- Ga3In3SSe5 (Cm), ε_biax = +0.5% in the (001) plane: r²SCAN+D3(BJ) theoretical band gap 1.15 eV